Computed values

| crystal | space group | system | theory | remark | result |
|---|---|---|---|---|---|
| tetragonal Mo4CrMn3 | P4/mmm | under biaxial strain of +1% in the (001) plane | DFT-r2SCAN | doubtful | density of states within about 0.2 eV of the Fermi level 0.914 states/eV per atom; spin polarisation near the Fermi level 41.61 %; largest spin moment on one atom 2.856 μB; energy relative to the unstrained cell 1.756 meV/atom; mean in-plane stress, positive in tension 2.078 GPa |
| rhombohedral La3Y2Hf5N10 | R3m | - | DFT-r2SCAN | - | calculated band gap 0.0 eV |
| Nd2Co(SO4)2(TeO3)2 | P-1 | (001) surface, ending in half a plane of Co over O | r2SCAN+U | - | outer atoms move out from slab middle (Co) -0.58 Å |
| TiNiIrGa | F-43m | - | DFT-r2SCAN | - | energy above hull 15 meV/atom; cohesive energy 5.52 eV/atom; density 11.28 g/cm³; formation energy with spin-orbit coupling -0.691 eV/atom |
| cubic Ca8N4S | F-43m | - | DFT-r2SCAN | - | largest shear thickness coupling k2 5.6 %; largest clamped film e31f 0.49 C/m²; largest harvesting figure 1.7 GPa |
| RbK2TbV2O8 | P-3m1 | - | DFT-r2SCAN | - | formation energy -2.8 eV/atom |
| tetragonal Rh2Al3 | I4/mmm | - | DFT-PBEsol | - | density of states within about 0.2 eV of the Fermi level 0.556 states/eV per atom |
| Pd6SnBi | P4/mmm | - | DFT-r2SCAN | - | absorption of a small sphere in water (400 to 700 nm) 12 μm²/μm³; absorption of a small sphere in water (700 to 1350 nm) 3.1 μm²/μm³ |